1. Sr3MgRh2O9 (strontium magnesium rhodium oxide) (P-3m1): DFT-r2SCAN per-atom electron population of the occupied Rh(4d) states 6.7, occupied Rh 4d band center relative to the Fermi level -4.76 eV, per-atom electron population of the occupied O(2p) states 5.1, occupied O 2p band center relative to the Fermi level -3.12 eV
2. LiTlSn2I6 (lithium thallium tin iodide) (R3): r²SCAN+rVV10 per-atom electron population of the occupied Tl(6s) states 2.0, occupied Tl 6s band centre relative to the VBM -4.73 eV, per-atom electron population of the occupied Tl(6p) states 1.0, per-atom electron population of the occupied Sn(5s) states 1.9, occupied Sn 5s band centre relative to the VBM -5.97 eV, per-atom electron population of the occupied Sn(5p) states 1.7
3. intermetallic Pd4Ag3Au2 (C2/m): DFT-r2SCAN per-atom electron population of the occupied Pd(4d) states 9.5, occupied Pd 4d band center relative to the Fermi level -2.00 eV, per-atom electron population of the occupied Ag(4d) states 9.8, occupied Ag 4d band center relative to the Fermi level -4.28 eV, per-atom electron population of the occupied Au(5d) states 9.8, occupied Au 5d band center relative to the Fermi level -4.05 eV
4. TaNb14Ge (tantalum niobium germanide) (P4/mmm): DFT-r2SCAN per-atom electron population of the occupied Ge(4p) states 2.9, occupied Ge 4p band center relative to the Fermi level -3.38 eV
5. CoPdSn4 (P4/mmm): DFT-r2SCAN per-atom electron population of the occupied Sn(5p) states 2.6, occupied Sn 5p band center relative to the Fermi level -3.78 eV
6. intermetallic Zr2PtIn (P4/mmm): DFT-r2SCAN per-atom electron population of the occupied In(5p) states 2.3, occupied In 5p band center relative to the Fermi level -2.65 eV
7. Ba2Pd4Sn3Ge (barium palladium tin germanide) (P-4m2): DFT-r2SCAN per-atom electron population of the occupied Sn(5p) states 2.9, occupied Sn 5p band center relative to the Fermi level -2.55 eV, per-atom electron population of the occupied Ge(4s) states 1.6, occupied Ge 4s band center relative to the Fermi level -8.12 eV, per-atom electron population of the occupied Ge(4p) states 3.0, occupied Ge 4p band center relative to the Fermi level -2.48 eV
8. Y3Pd4Zn7 (C2/m): DFT-r2SCAN per-atom electron population of the occupied Y(4d) states 2.3, occupied Y 4d band center relative to the Fermi level -2.41 eV, per-atom electron population of the occupied Pd(4d) states 9.5, occupied Pd 4d band center relative to the Fermi level -3.38 eV, per-atom electron population of the occupied Zn(3d) states 10, occupied Zn 3d band center relative to the Fermi level -7.41 eV
9. ZrSiAs (P4/nmm): DFT-r2SCAN per-atom electron population of the occupied Zr(4d) states 3.1, occupied Zr 4d band center relative to the Fermi level -2.32 eV, per-atom electron population of the occupied Si(3p) states 2.8, per-atom electron population of the occupied As(4s) states 1.6, occupied As 4s band center relative to the Fermi level -10.52 eV, per-atom electron population of the occupied As(4p) states 3.5
10. K2AuAsI6 (R3): r²SCAN+rVV10 per-atom electron population of the occupied As(4p) states 2.7, per-atom electron population of the occupied I(5p) states 5.3, occupied I 5p band centre relative to the VBM -1.74 eV
11. AuSn3P2 (gold tin phosphide) (I4/mmm): DFT-r2SCAN per-atom electron population of the occupied Au(5d) states 9.6, occupied Au 5d band center relative to the Fermi level -5.14 eV, per-atom electron population of the occupied Sn(5s) states 1.6, occupied Sn 5s band center relative to the Fermi level -6.89 eV, per-atom electron population of the occupied Sn(5p) states 2.2, occupied Sn 5p band center relative to the Fermi level -4.16 eV
12. galena (PbS) (Fm-3m): r²SCAN+rVV10 per-atom electron population of the occupied Pb(6s) states 1.9, occupied Pb 6s band centre relative to the VBM -7.45 eV, per-atom electron population of the occupied Pb(6p) states 1.5, per-atom electron population of the occupied S(3p) states 4.7, occupied S 3p band centre relative to the VBM -2.77 eV
13. TiAgSn (P63/mmc): DFT-r2SCAN per-atom electron population of the occupied Sn(5p) states 3.3, occupied Sn 5p band center relative to the Fermi level -3.46 eV
14. Ba3AlSn2O9 (barium aluminum tin oxide) (P-3m1): DFT-r2SCAN per-atom electron population of the occupied Sn(5p) states 0.9, occupied Sn 5p band center relative to the Fermi level -3.91 eV, per-atom electron population of the occupied O(2p) states 5.2, occupied O 2p band center relative to the Fermi level -1.74 eV
15. C16H18Cu4I4N6 (P-1): r²SCAN+rVV10 per-atom electron population of the occupied H(1s) states 0.6, occupied H 1s band centre relative to the VBM -6.41 eV, per-atom electron population of the occupied I(5p) states 5.5, occupied I 5p band centre relative to the VBM -2.27 eV
16. intermetallic Ca8Pd5Pt (I-4): DFT-r2SCAN per-atom electron population of the occupied Pd(4d) states 9.7, occupied Pd 4d band center relative to the Fermi level -2.81 eV, per-atom electron population of the occupied Pt(5d) states 9.6, occupied Pt 5d band center relative to the Fermi level -2.93 eV
17. Lu3Ir2Ge3 (lutetium iridium germanide) (Cmcm): DFT-r2SCAN per-atom electron population of the occupied Lu(5d) states 2.1, occupied Lu 5d band center relative to the Fermi level -3.00 eV, per-atom electron population of the occupied Lu(4f) states 14, occupied Lu 4f band center relative to the Fermi level -4.91 eV, per-atom electron population of the occupied Ir(5d) states 8.1, occupied Ir 5d band center relative to the Fermi level -2.95 eV
18. Cu2ZrSn2S5 (copper zirconium tin sulfide) (C2/m): DFT-r2SCAN per-atom electron population of the occupied S(3p) states 4.7, occupied S 3p band centre relative to the VBM -3.90 eV
19. Y3(SeO3)4F (P63): DFT-r2SCAN per-atom electron population of the occupied F(2p) states 5.6, occupied F 2p band centre relative to the VBM -3.85 eV
20. La2CrPd3As4 (lanthanum chromium palladium arsenide) (P-4m2): DFT-r2SCAN per-atom electron population of the occupied La(5d) states 2.1, occupied La 5d band center relative to the Fermi level -2.93 eV, per-atom electron population of the occupied La(4f) states 0.2, occupied La 4f band center relative to the Fermi level -1.94 eV, per-atom electron population of the occupied Cr(3d) states 4.9, occupied Cr 3d band center relative to the Fermi level -1.92 eV
21. CsKZnH4 (Cmcm): DFT-r2SCAN per-atom electron population of the occupied Cs(5p) states 6.0, occupied Cs 5p band centre relative to the VBM -7.60 eV, per-atom electron population of the occupied K(3p) states 6.0, occupied K 3p band centre relative to the VBM -13.27 eV, per-atom electron population of the occupied Zn(3d) states 10, occupied Zn 3d band centre relative to the VBM -4.92 eV
22. LiCaCeCl6 (lithium calcium cerium chloride) (P-31c): r²SCAN+U per-atom electron population of the occupied Ce(5d) states 1.5, per-atom electron population of the occupied Ce(4f) states 1.2, occupied Ce 4f band centre relative to the VBM -0.18 eV, per-atom electron population of the occupied Cl(3p) states 5.6, occupied Cl 3p band centre relative to the VBM -3.00 eV
23. Ba3YFe2O9 (barium yttrium iron oxide) (P3m1): r²SCAN+U per-atom electron population of the occupied Ba(5p) states 5.9, occupied Ba 5p band centre relative to the VBM -11.38 eV, per-atom electron population of the occupied Y(4d) states 1.4, occupied Y 4d band centre relative to the VBM -3.25 eV, per-atom electron population of the occupied Fe(3d) states 5.6, occupied Fe 3d band centre relative to the VBM -5.85 eV
24. intermetallic Ba6PtAu2 (P21/c): DFT-r2SCAN per-atom electron population of the occupied Ba(5p) states 6.0, occupied Ba 5p band center relative to the Fermi level -14.46 eV, per-atom electron population of the occupied Pt(5d) states 9.5, occupied Pt 5d band center relative to the Fermi level -3.21 eV, per-atom electron population of the occupied Au(5d) states 9.9, occupied Au 5d band center relative to the Fermi level -4.61 eV
25. K2MgNp3O12 (potassium magnesium neptunium oxide) (P-1): r²SCAN+U per-atom electron population of the occupied K(3p) states 6.0, occupied K 3p band centre relative to the VBM -12.41 eV, per-atom electron population of the occupied Np(6d) states 1.7, occupied Np 6d band centre relative to the VBM -3.45 eV, per-atom electron population of the occupied Np(5f) states 3.5, occupied Np 5f band centre relative to the VBM -1.96 eV
26. intermetallic MgIn3Sn (P21/c): DFT-r2SCAN per-atom electron population of the occupied In(5s) states 1.3, occupied In 5s band center relative to the Fermi level -4.98 eV, per-atom electron population of the occupied In(5p) states 2.0, occupied In 5p band center relative to the Fermi level -3.41 eV, per-atom electron population of the occupied Sn(5s) states 1.6, occupied Sn 5s band center relative to the Fermi level -6.77 eV
27. V2Au3Sb4 (vanadium gold antimonide) (P63/mmc): DFT-r2SCAN per-atom electron population of the occupied V(3d) states 4.1, occupied V 3d band center relative to the Fermi level -1.62 eV, per-atom electron population of the occupied Au(5d) states 9.7, occupied Au 5d band center relative to the Fermi level -5.04 eV, per-atom electron population of the occupied Sb(5s) states 1.7, occupied Sb 5s band center relative to the Fermi level -9.79 eV
28. Mn6O5F7 (P1): r²SCAN+U per-atom electron population of the occupied Mn(3d) states 4.9, occupied Mn 3d band center relative to the Fermi level -4.22 eV, per-atom electron population of the occupied O(2p) states 5.1, occupied O 2p band center relative to the Fermi level -3.85 eV, per-atom electron population of the occupied F(2p) states 5.7, occupied F 2p band center relative to the Fermi level -5.89 eV
29. Sr2Zn5Ge (Cmcm): DFT-r2SCAN per-atom electron population of the occupied Zn(3d) states 10, occupied Zn 3d band center relative to the Fermi level -7.35 eV, per-atom electron population of the occupied Ge(4s) states 1.8, occupied Ge 4s band center relative to the Fermi level -8.12 eV, per-atom electron population of the occupied Ge(4p) states 4.1, occupied Ge 4p band center relative to the Fermi level -1.83 eV
30. Hf4Bi3Te (Pmmn): r²SCAN+rVV10 per-atom electron population of the occupied Hf(5d) states 3.1, occupied Hf 5d band center relative to the Fermi level -1.83 eV, per-atom electron population of the occupied Bi(6s) states 1.7, occupied Bi 6s band center relative to the Fermi level -10.74 eV, per-atom electron population of the occupied Bi(6p) states 3.4, occupied Bi 6p band center relative to the Fermi level -2.45 eV
31. NaAc4AuO8 (sodium actinium gold oxide) (Cmmm): DFT-r2SCAN per-atom electron population of the occupied O(2p) states 4.8, occupied O 2p band centre relative to the VBM -1.43 eV
32. Cr3Rh4Si (chromium rhodium silicide) (I4/mmm): DFT-r2SCAN per-atom electron population of the occupied Cr(3d) states 4.9, occupied Cr 3d band center relative to the Fermi level -1.95 eV, per-atom electron population of the occupied Rh(4d) states 8.3, occupied Rh 4d band center relative to the Fermi level -2.94 eV, per-atom electron population of the occupied Si(3p) states 2.8, occupied Si 3p band center relative to the Fermi level -4.61 eV